Computed values

With r2SCAN+rVV10, we obtain for CsNaSnBr4 (P21/m, No. 11) an E_f of -1.39 eV per atom. With r2SCAN with HSE06 band edges, we obtain for the point defect La_i in La2WO6 (Pmn21, No. 31) (at the defect's most favorable μ limit) (remark: further charges may be stable) a defect formation energy with EF halfway between the VBM and CBM of -2.08 eV. With r2SCAN meta-GGA, we obtain for YCuSnSe3 (P21/m, No. 11) an rms vibrational amplitude of Sn in the a direction at 298 K of 0.116 angstrom, an rms vibrational amplitude of Se in the a direction at 298 K of 0.110 angstrom, an rms displacement of Se along the b axis at 298 K of 0.122 angstrom and an rms displacement of Se along c at 298 K of 0.112 angstrom. Calculations on K2UI4Br2 (C2/m, No. 12) with r2SCAN+U shifted to the HSE06 gap yield a real part of the refractive index at 589 nm with the electric field 23° off the a axis of 1.89, a refractive index at 589 nm at 14° to the c axis of 1.95 and a refractive index at 589 nm for light polarized at 6° to b of 1.95. With r2SCAN meta-GGA, we obtain for Sr2Pd4GeAs3 (P-4m2, No. 115) a shortest Pd–As bond length of 2.51 angstrom, a shortest Pd–Ge bond length of 2.55 angstrom and a shortest Sr–As bond length of 3.34 angstrom. Calculations on Rh2Si2Se (Pbcn, No. 60) with r2SCAN+rVV10 yield an E_f of -0.42 eV per atom. With r2SCAN meta-GGA, we obtain for Pb2(CO3)(S2O3) (Pnma, No. 62) a principal component of the electric field gradient at the lead site of -17.5 ×10²¹ V/m², a Pb quadrupolar asymmetry parameter ηQ of 0.43, a principal component of the electric field gradient at the carbon site of 2.96 ×10²¹ V/m² and a C quadrupolar asymmetry parameter ηQ of 0.13. Calculations on electrons in Ag2CuPTe4 (I-4) with HSE06 + SOC yield a thermopower at 900 K for a doping level of 1e+18 cm⁻³ of 20 μV/K, a thermopower at 900 K for a doping level of 1e+19 cm⁻³ of -197 μV/K, a thermopower at 900 K for a doping level of 1e+20 cm⁻³ of -219 μV/K and a thermopower at 900 K for a doping level of 1e+21 cm⁻³ of -91 μV/K. Calculations on Cs2Rb2BeSb2 (R-3m) with r2SCAN+rVV10 yield a principal component of the electric field gradient at the antimony site of -3.12 ×10²¹ V/m², a Sb quadrupolar asymmetry parameter ηQ of 0.00, an unsigned quadrupole coupling constant (QCC) of Sb of 41.0 MHz and a frequency of the uppermost Sb NQR line of 12.3 MHz. Calculations on C2221 BaNb2O6(021) on F-43m GaP(100) with r2SCAN+rVV10 yield a work of separation W_sep of 0.64 J m-2, a minimum atom–atom distance between film and substrate of 1.93 angstrom and an interfacial dipole energy of -1.92 eV. Calculations on Ga0.29Se0.71 glass with r2SCAN+rVV10 (remark: a learned potential made the glass) yield a density ρ of 4.576 g/cm3, a Young's modulus of 24.681 GPa, an average coordination number Z of 2.857, an average bond length d_avg of 2.422 angstrom and a ΔEf of -0.392 eV per atom. With HSEsol, we obtain for Ca3Hf2O7 (Cmc21) an average volume per atom of 13.0 A^3/atom. Calculations on Ba2SiO4 (P21/m) (-2.4% biaxial strain in the (100) plane) with HSE06 hybrid DFT (remark: doubtful: two programs disagree under PBEsol) yield a hole conductivity effective mass (directional harmonic mean) of 4.947 m₀. Calculations on the point defect Gd_Mg in MgAl2TiO6 (R3, No. 146) with r2SCAN with HSE06 band edges (remark: further charges may be stable) yield a 300 K emission peak width (FWHM) for capture of a VBM hole by the 0 charge state of 0.68 eV. With r2SCAN+rVV10, we obtain for a (11-1)-oriented C14H26Cu2N4O10 surface (P-1, No. 2) (outermost layer H (out of HO), subsurface O (out of HO) and H2O, from the bulk band edges) a conduction band minimum below the vacuum level of 3.76 eV. Calculations on zinc-blende CdSe (F-43m) with phonons at Γ and the response to a field (r2SCAN+rVV10) yield an AMSET input static dielectric constant ε0 of 9.9 and an effective PO phonon energy ħω_PO of 26 meV. Calculations on MoRu6Al5 (Cmmm, No. 65) with r2SCAN meta-GGA yield a shortest Ru–Al bond length of 2.58 angstrom and a shortest Mo–Ru bond length of 2.60 angstrom. With HSE06 hybrid DFT, we obtain for C14H15Cl2NS (P-1, No. 2) a calculated direct band gap of 4.48 eV and a calculated band-gap energy (incl. SOC) of 4.39 eV. Calculations on C5H10N2O7P2 (P-1, No. 2) with r2SCAN+rVV10 yield a calculated direct band gap of 4.98 eV. With optB88-vdW, we obtain for the point defect V_Sn[0] in La3IrNi2Sn3 (P31m, No. 157) (vs. pure elements, 27 atoms/cell) (remark: doubtful: it includes the strain energy of another functional's geometry) an E_form of 2.22 eV. With r2SCAN meta-GGA, we obtain for CrFe2Ru (P4/mmm, No. 123) a density ρ of 8.59 g/cm3. Calculations on a (0001)-oriented Mn3Fe surface (P63/mmc, No. 194) (11.7 Å thick) with DFT-LDA (remark: doubtful: it includes the strain energy of another functional's geometry) yield a surface energy per unit area of 3.52 J m-2. Calculations on Pnma Cr3C2(001) on Fdd2 Ba3P4(010) with r2SCAN+rVV10 (remark: this method failed a lab check: work of separation) yield a work of separation W_sep of 1.89 J m-2. With r2SCAN meta-GGA, we obtain for Ca5Sn3O (I4/mcm, No. 140) a rigidity modulus of 24.0 GPa, a Young's modulus of 59.3 GPa, a ν of 0.23, a density ρ of 3.76 g/cm3 and a hydrostatic bulk modulus of 36.9 GPa. With r2SCAN meta-GGA, we obtain for epsilon-VO(PO4) (Cc, No. 9) (T = 300 K) a median speed of heat-carrying phonons along the lowest-κ direction of 2.0 km s⁻¹ and a median relaxation time τ of the heat carriers in the most thermally resistive direction of 4.4 ps. Calculations on Co4GaAl3 (Im-3m, No. 229) with r2SCAN meta-GGA yield a density ρ of 7.00 g/cm3, an energy relative to competing phases of 2 meV per atom, an atomization energy per atom of 4.51 eV per atom and a DOS(EF) of 0.20 per eV per atom. Calculations on PtSnO4 (C2/m, No. 12) with r2SCAN meta-GGA yield a density ρ of 7.42 g/cm3, an energy relative to competing phases of 86 meV per atom and an atomization energy per atom of 4.54 eV per atom. Calculations on VFeCoNi (Pmmm, No. 47) with r2SCAN meta-GGA yield a V 3d partial density of states at the Fermi level per eV per V atom of 0.49, a Fe 3d partial density of states at the Fermi level per eV per Fe atom of 0.37, a Co 3d partial density of states at the Fermi level per eV per Co atom of 0.51 and a Ni 3d partial density of states at the Fermi level per eV per Ni atom of 0.26. With Boltzmann equation in PET-MAD, on a structure that the potential relaxed and DFT didn't, we obtain for BeAl2O4 (Fd-3m, No. 227) (temperature: 300) a relative weight of the Wigner coherence term in κ_lat at 300 K (BTE with an ML interatomic potential) of 2.60 %, a Γ_4ph/Γ_total of heat-carrying modes (300 K, BTE, ML potential) of 2.9 %, a Λ50 at 300 K (phonon BTE, MLIP) of 59.4 nm, a κ_lat (a axis, 300 K, MLIP-BTE) of 41.64 W/mK, a MLIP-based phonon thermal conductivity in the b direction at 300 K from Boltzmann transport theory of 41.64 W/mK and a lattice contribution to the c-axis thermal conductivity at 300 K from Boltzmann transport theory with a machine learning potential (MLP) of 41.64 W/mK. In experiments on BeAl2O4 (alexandrite, Pnma), the thermal conductivity is 0.23 W/(cm K) (300 K). With r2SCAN+rVV10, we obtain for NpO2Br (P21/m, No. 11) an energy above the convex hull of 60 meV per atom, an atomization energy per atom of 5.74 eV per atom, a density ρ of 7.13 g/cm3 and an energy of formation including the spin-orbit interaction of -2.758 eV per atom. Calculations on Rh2CoAl (P4/mmm) with r2SCAN meta-GGA yield a principal component of the electric field gradient at the aluminum site of -0.35 ×10²¹ V/m², an Al quadrupolar asymmetry parameter ηQ of 0.00, an unsigned quadrupole coupling constant (QCC) of Al of 1.22 MHz and a frequency of the uppermost Al NQR line of 0.367 MHz. With r2SCAN meta-GGA, we obtain for Cu3Ag (C2/m, No. 12) a reflectance at a wavelength of 450 nm of 57 %, a reflectance at a wavelength of 550 nm of 67 %, a reflectance at a wavelength of 633 nm of 76 % and a reflectance at a wavelength of 650 nm of 79 %.